[hybrid DFT (HSE06)] Ca₂VO₄Cl (Pbcm, No. 57), interstitial H atom (Hᵢ): (+/0) thermodynamic transition level above the valence band edge = 3.07 eV, (+/0) thermodynamic transition level below the conduction band edge = 1.86 eV, (0/-) thermodynamic transition level above the valence band edge = 4.68 eV, (0/-) thermodynamic transition level below the conduction band edge = 0.25 eV
[hybrid DFT (HSE06)] Al₂(CN₂)₃ (R3̄c, No. 167), Al interstitial (Alᵢ): (3+/+) thermodynamic transition level above the valence band edge = 2.17 eV, (3+/+) thermodynamic transition level below the conduction band edge = 2.00 eV, (+/-) thermodynamic transition level above the valence band edge = 2.96 eV, (+/-) thermodynamic transition level below the conduction band edge = 1.22 eV, (-/3-) thermodynamic transition level above the valence band edge = 3.74 eV, (-/3-) thermodynamic transition level below the conduction band edge = 0.43 eV